Q: What does HSE06 give for LiAgS [F-43m] (in the unit cell of LiAgSe)?
A: The theoretical band gap is 1.47 eV.

Task: estimate the HSE06 result for Sr2Bi2S5 [P-3m1].
Answer: theoretical band gap 1.98 eV

Task: estimate the HSE06 result for Ag2MgBr4 [I-42m].
Answer: theoretical band gap 3.49 eV

Task: estimate the HSE06 result for Cs2LiAuCl6 [I4/mmm].
Answer: theoretical band gap 2.32 eV

Task: estimate the DD-RSH-CAM result for Cs2AuAlH6 [Cm].
Answer: theoretical band gap 5.96 eV

Task: estimate the HSE06+D3(BJ) result for C8H6O2 [P21/c].
Answer: theoretical band gap 3.77 eV

Q: What does r2SCAN give for HfZrTa4Mo2C6 [Pm] (+1.5% (010) biaxial strain)?
A: The theoretical band gap is 0.00 eV.

Q: What does HSE06 give for Ti2SiO6 [C2]?
A: The theoretical band gap is 5.47 eV.

Task: estimate the HSE06 result for rock-salt GaN [Fm-3m].
Answer: theoretical band gap 1.90 eV
Experimentally, GaN (wurtzite, P63mc) has a band gap of 3.39 eV (298 K).

Q: What does HISS give for Hf2Ti2NbN5 [R-3m]?
A: The theoretical band gap is 0.00 eV.

Q: What does GW (G0W0 from r2SCAN) give for Sr2In2O5 [C2/m]?
A: The theoretical band gap is 3.46 eV.

Q: What does HSE06 give for a (100)-oriented SrAg4Ge2 surface [Cmmm] (t_film = 4.4 Å)?
A: The theoretical band gap is 0.00 eV.

Task: estimate the HSE06 result for Ti13S24 [P-1].
Answer: theoretical band gap 0.00 eV

Q: What does DD-r2SCANH with spin-orbit coupling give for Ge2Te3 [C2]?
A: The theoretical band gap is 1.22 eV.

Task: estimate the r2SCAN result for Ca3Cu2In7 [R-3m].
Answer: theoretical band gap 0.00 eV

Task: estimate the B3PW91 result for yttrium oxytelluride [I4/mmm] (-1.6% (110) biaxial strain).
Answer: theoretical band gap 2.19 eV